[r2SCAN+rVV10] FeZr6Cl14 in Cmce, 57Fe Mössbauer spectrum: δ(Fe) relative to α-Fe = -1.07 mm/s, QS(Fe) = -0.07 mm/s, V_zz at the Fe nucleus = -0.40 ×10²¹ V/m², EFG asymmetry (Fe) = 0.87
[r2SCAN] FeSi₄P₄ in P1, No. 1, Mössbauer signal from 57Fe nuclei: δ(Fe) relative to α-Fe = 0.13 mm/s, QS(Fe) = 0.42 mm/s, V_zz at the Fe nucleus = 2.49 ×10²¹ V/m², EFG asymmetry (Fe) = 0.28